{"formula": "La2MnZnAs2O2", "sg": "P-4m2", "xc": "r2SCAN", "average on-site harmonic force constant for lanthanum [N/m]": 173, "average on-site harmonic force constant for manganese [N/m]": 104, "average on-site harmonic force constant for zinc [N/m]": 80, "average on-site harmonic force constant for arsenic [N/m]": 114, "average on-site harmonic force constant for oxygen [N/m]": 133}
{"formula": "orthorhombic BrInO", "sg": "Pmmn", "xc": "r²SCAN+rVV10", "average on-site harmonic force constant for indium [N/m]": 223, "average on-site harmonic force constant for oxygen [N/m]": 187, "average on-site harmonic force constant for bromine [N/m]": 75}
{"formula": "triclinic CrF6In2", "sg": "P-1", "xc": "r²SCAN+U", "average on-site harmonic force constant for indium [N/m]": 196, "average on-site harmonic force constant for chromium [N/m]": 229, "average on-site harmonic force constant for fluorine [N/m]": 98}
{"formula": "δ-Cr", "xc": "r2SCAN", "average on-site harmonic force constant for chromium [N/m]": 209}
{"formula": "monoclinic ClCrO3Rb", "sg": "P2_1/c", "xc": "r2SCAN", "average on-site harmonic force constant for rubidium [N/m]": 31, "average on-site harmonic force constant for chromium [N/m]": 953, "average on-site harmonic force constant for chlorine [N/m]": 93, "average on-site harmonic force constant for oxygen [N/m]": 286}
{"formula": "orthorhombic As2MnSr2", "sg": "Ibam", "xc": "r²SCAN+rVV10", "average on-site harmonic force constant for strontium [N/m]": 68, "average on-site harmonic force constant for manganese [N/m]": 111, "average on-site harmonic force constant for arsenic [N/m]": 95}
{"formula": "orthorhombic AsMgPSn", "sg": "I2_12_12_1", "xc": "r²SCAN+rVV10", "average on-site harmonic force constant for magnesium [N/m]": 99, "average on-site harmonic force constant for tin [N/m]": 178, "average on-site harmonic force constant for arsenic [N/m]": 146, "average on-site harmonic force constant for phosphorus [N/m]": 150}
{"formula": "tetragonal FNa5O16Si4Y4", "sg": "I-4", "xc": "r2SCAN", "average on-site harmonic force constant for sodium [N/m]": 45, "average on-site harmonic force constant for yttrium [N/m]": 246, "average on-site harmonic force constant for silicon [N/m]": 760, "average on-site harmonic force constant for oxygen [N/m]": 276, "average on-site harmonic force constant for fluorine [N/m]": 86}